Calculated properties

compound  symmetry  theory  maximum harvesting FOM (e_31,f)²/(ε_0ε_r) [GPa]
Nb₃InO₉  P2₁, #4  DFT-r2SCAN  4.9